trigonal Si2O3ClF (#143), start: r²SCAN by GW (G0W0 from r2SCAN) → calculated E_gap 10.0 eV
Li6ZnO4 (P42/nmc) by HSE06 → calculated E_gap 5.5 eV